crystal & symmetry & theory & volume of the unit cell (Z = 2) [Å³] \\
\hline
Bi2ClF5 & Immm & r2SCAN+rVV10 & 250.2 \\